Task: estimate the r²SCAN+rVV10 and r²SCAN result for triclinic indium zirconium fluoride (In3ZrF7) (space group P1, #1).
Answer: strongest infrared line 462 cm-1, strongest infrared line's intensity 741 km/mol, total infrared intensity 4834 km/mol and highest polar longitudinal frequency 566 cm-1

Task: estimate the mBEEF result for L12 TiPd3 (+2.4% (111) biaxial strain, out-of-plane dimension fixed) (remark: doubtful: the average over energy may be far from the value at the Fermi level itself, and can even change the other way).
Answer: density of states within about 0.2 eV of the Fermi level 0.457 states/eV per atom and mean Fermi velocity 2.339 10⁵ m/s

Task: estimate the HSE result for hexagonal O1 Sb2 Sr2 Zn2 (space group P6_3/mmc, #194).
Answer: electronic permittivity 9.26, refractive index 3.04, birefringence 0.607, reflectance below the gap 0.255 and electronic polarisability 29.6 Å³ per formula unit

Q: What does r²SCAN give for Sc2TaAg (space group P4/mmm)?
A: The reflectance (450 nm) is 50 %, the reflectance (550 nm) is 58 %, the reflectance (633 nm) is 58 % and the reflectance (650 nm) is 60 %.

Q: What does r²SCAN give for a slab cut parallel to the (100) plane of lanthanum nickel copper silicide (LaNiCuSi2) (~8 Å thick, indexed on the ordered crystal's axes, outermost Cu replaced by Au)?
A: The density of states within about 0.2 eV of the Fermi level is 0.578 states/eV per atom.

Task: estimate the r²SCAN result for hexagonal gadolinium cobalt boride (GdCo4B) (space group P6/mmm, #191).
Answer: volume 12.4 Å³/atom

Q: What does r²SCAN+rVV10 give for a neutral vacant yttrium site (Va_Y) in rock-salt yttrium monotelluride (space group Fm-3m, #225) (Y-rich conditions)?
A: The defect formation energy is 0.22 eV.

Q: What does GGA-PBEsol give for a neutral vacant iron site (Va_Fe) in tetragonal intermetallic FePtNi2 (space group I4/mmm, #139) (simulation box of 32 atoms)?
A: The density of states within about 0.4 eV of the Fermi level is 1.051 states/eV per atom, the spin polarisation near the Fermi level is -46.16 %, the net spin moment of the cell is 34.13 μB and the largest spin moment on one atom is 2.981 μB.

Q: What does r²SCAN+U give for triclinic magnesium scandium tungsten oxide (Mg2ScWO6) (space group P1, #1)?
A: The electron density of states mass is 12 m_e, the effective density of conduction states at 300 K is 1e+21 per cm³, the distance to the next conduction band of its spin is 0.08 eV, the hole mass is 7.9 m_e, the hole density of states mass is 8.9 m_e and the effective density of valence states at 300 K is 6.7e+20 per cm³.

Task: estimate the r²SCAN+rVV10 result for orthorhombic PdSe2 (space group Pbca) (at 600 K).
Answer: lattice thermal conductivity 4.0 W/(m K), isotopically pure lattice thermal conductivity 4.1 W/(m K), lattice thermal conductivity in 100 nm grains 3.1 W/(m K), lattice thermal diffusivity 2.2 mm²/s, isochoric heat capacity 1.87 MJ/(m³ K) and heat capacity weighted anharmonic linewidth percent of frequency 2.1

Q: What does BEEF-vdW give for tetragonal strontium silver oxide (SrAgO2) (space group P4/mmm, #123) (remark: without LO-TO splitting)?
A: The top optical phonon is 512 cm-1.

Task: estimate the r²SCAN+rVV10 result for Ba5Sb2 (space group C2/c).
Answer: energy of formation -0.94 eV/atom

Q: What does HSE06 + SOC give for conduction electrons in trigonal barium nickel platinum oxide (Ba2NiPtO6) (space group P-3m1, #164)?
A: The Seebeck coefficient at 300 K (doping 1e+18 per cm³) is -676 μV/K, the Seebeck coefficient at 300 K (doping 1e+19 per cm³) is -478 μV/K, the Seebeck coefficient at 300 K (doping 1e+20 per cm³) is -282 μV/K and the Seebeck coefficient at 300 K (doping 1e+21 per cm³) is -103 μV/K.

Task: estimate the r²SCAN result for tetragonal cobalt ruthenium zinc nitride (Co2RuZnN) (space group P4/mmm, #123).
Answer: quadrupole coupling size (Ru) 20.0 MHz, highest NQR line (Ru) 6.01 MHz, field gradient Vzz (Zn) 3.42 ×10²¹ V/m², field gradient's asymmetry (Zn) 0.00, quadrupole coupling size (Zn) 10.1 MHz and highest NQR line (Zn) 3.03 MHz

Q: What does r²SCAN give for the V2Ga5/Ge(110) interface?
A: The interface energy is 1.02 J/m².

Q: What does GGA-PBEsol give for monoclinic Sr2SnO4 (strontium orthostannate) (space group P2_1/m, #11) (at 4 GPa)?
A: The volume is 16.3 Å³/atom.

Q: What does HSE06 + SOC give for valence-band holes in monoclinic Rb2ZnI4 (rubidium tetraiodozincate) (space group P2_1/m, #11)?
A: The Seebeck coefficient at 300 K (doping 1e+18 per cm³) is 525 μV/K, the Seebeck coefficient at 300 K (doping 1e+19 per cm³) is 329 μV/K, the Seebeck coefficient at 300 K (doping 1e+20 per cm³) is 155 μV/K and the Seebeck coefficient at 300 K (doping 1e+21 per cm³) is 58 μV/K.

Task: estimate the r²SCAN+rVV10 result for orthorhombic F2 I2 Tc1 (space group Immm, #71).
Answer: mean Bader basin volume (Tc) 13.5 Å³, mean Bader basin volume (I) 35.7 Å³ and mean Bader basin volume (F) 15.4 Å³

Task: estimate the r²SCAN result for orthorhombic Cu2 In2 Pd1 Pt1 Zr2 (space group Pmmm, #47) (superlattice, 2/2 stacking).
Answer: energy of formation -0.57 eV/atom

Task: estimate the WC result for monoclinic nickel gallium sulfide (Ni2GaS3) (space group Cm, #8) (ordered Cm structure) (remark: doubtful: it includes the strain energy of another functional's geometry).
Answer: energy of formation -0.58 eV/atom

Q: What does vdW-DF3-opt2 give for tetragonal titanium tantalum antimonide (TiTaSb) (space group I4/mmm, #139)?
A: The density of states within about 0.2 eV of the Fermi level is 0.640 states/eV per atom.

Task: estimate the r²SCAN result for orthorhombic Mg2 N4 P1 Sc1 (space group Pmn2_1, #31).
Answer: shear modulus 73.7 GPa, Young's modulus 191 GPa, Poisson ratio 0.29, density 3.20 g/cm³, hydrostatic bulk modulus 152 GPa and universal anisotropy index 0.24

Task: estimate the vdW-DF-cx result for tetragonal rubidium aluminum fluoride (Rb3AlF6) (space group I4/mmm, #139) (same cell size and shape as Cs3AlF6).
Answer: mean electron mass 0.52 m_e

Q: What does r²SCAN + SOC give for conduction electrons in monoclinic barium bismuthate (space group C2/m, #12) (remark: The undoped crystal's own electrons and holes change the coefficient by 10 μV/K or more up to 10¹⁸ per cm³ at 300 K, up to 10¹⁹ at 600 K and up to 10²⁰ at 900 K, and the second set's often at heavier doping and lower temperature too. Those values hang on the gap, and on giving electrons and holes the same relaxation time. r2SCAN usually makes a gap too narrow. HSE06 gives these bands a gap of 0.59 eV)?
A: The Seebeck coefficient at 900 K (doping 1e+18 per cm³) is -61 μV/K, the Seebeck coefficient at 900 K (doping 1e+19 per cm³) is -89 μV/K, the Seebeck coefficient at 900 K (doping 1e+20 per cm³) is -166 μV/K and the Seebeck coefficient at 900 K (doping 1e+21 per cm³) is -70 μV/K.